At the r2SCAN level, Co2ScB4 (Immm, orthorhombic) shows a distance to the convex hull of 108 meV/atom, an atomisation energy per atom of 5.92 eV/atom, a density of states at the Fermi energy of 0.35 per eV per atom, a bare linear specific-heat coefficient γ_b of 5.67 mJ/(mol K²) and a mass per unit volume of 5.65 g/cm3.
According to r2SCAN, Lu2Ni2Al (Immm) has a distance to the convex hull of 0.0 meV/atom, an atomisation energy per atom of 4.89 eV/atom, a density of states at the Fermi energy of 0.52 per eV per atom, a bare linear specific-heat coefficient γ_b of 6.15 mJ/(mol K²) and a mass per unit volume of 9.39 g/cm3.